Computed values

BaCuBiSb (P4/nmm) was studied in r²SCAN+rVV10, where its energy above the hull (EAH) equals 39 meV/atom, its energy of cohesion equals 3.54 eV atom⁻¹, its Fermi-level density of states equals 0.50 per eV per atom, its Sommerfeld constant without mass enhancement equals 4.68 mJ/(mol K²), its ρ_calc equals 7.47 g/cm^3 and its formation energy with SOC equals -0.631 eV atom⁻¹.

Within r2SCAN, Ca3Rh(CN)3 (P6_3/m) is found to have a vibrational entropy S_vib at T = 50 K of 19 J/(mol K), a vibrational entropy S_vib at T = 100 K of 65 J/(mol K), a vibrational entropy S_vib at T = 200 K of 152 J/(mol K), a vibrational entropy S_vib at T = 298 K of 221 J/(mol K), a vibrational entropy S_vib at T = 600 K of 364 J/(mol K) and a vibrational entropy S_vib at T = 1000 K of 481 J/(mol K).

La2Rh3Si5 (Ibam) was studied in r2SCAN, where its vibrational entropy S_vib at T = 50 K equals 23 J/(mol K), its vibrational entropy S_vib at T = 100 K equals 86 J/(mol K), its vibrational entropy S_vib at T = 200 K equals 205 J/(mol K), its vibrational entropy S_vib at T = 298 K equals 291 J/(mol K), its vibrational entropy S_vib at T = 600 K equals 457 J/(mol K) and its vibrational entropy S_vib at T = 1000 K equals 582 J/(mol K).

Within PBEsol+DMFT, ErZrCo2 (Fm-3m) (+3% (110) biaxial strain, out-of-plane dimension fixed) is found to have a Sommerfeld coefficient γ of 18.436 mJ/(mol K²).